First-principles data

formula; symmetry; functional; result
Ga4B2N4AsP; Cm; PBEsol; "unit cell volume 283.6 Å³; number of atoms in the cell 24"
La4BiSe3; I4/mmm; r2SCAN+rVV10; unit cell volume (16 atoms) 484.8 Å³
FrRbCu2Te2; C2/m; r2SCAN+rVV10; "unit cell volume 384.4 Å³; number of atoms in the cell 12; volume per atom 32.04 Å³"
BaCa2Sb2; P-3m1; PET-MAD-S 1.6+D3(BJ) (machine-learned potential); "unit cell volume 191.2 Å³; number of atoms in the cell 5"
ordered Ge0.25Sn0.75S1.75Se0.25; P3m1; PBE+D3(BJ); "unit cell volume 266.0 Å³; number of atoms in the cell 12"
Ba2SnGeO6; R-3m; r2SCAN; "unit cell volume (hexagonal axes) 780.6 Å³; number of formula units Z 6"
Sr2Cu3S3O2; Imm2; PBEsol; "unit cell volume 339.4 Å³; number of atoms in the cell 20"
SmBiW2O9; Pnma; RPBE; "unit cell volume 790.9 Å³; number of formula units Z 4"
V2RhPt; P4/mmm; r2SCAN; "unit cell volume 54.74 Å³; number of atoms in the cell 4; volume per atom 13.69 Å³"
Ta3Ru; Cmcm; r2SCAN; "unit cell volume 267.3 Å³; number of atoms in the cell 16"
BaTiS3; P6_3/mmc; PET-OMat-S (machine-learned potential); "unit cell volume (10 atoms) 233.8 Å³; volume per atom 23.38 Å³"
gamma-MoC; P-6m2; r2SCAN; "unit cell volume 20.68 Å³; number of formula units Z 1"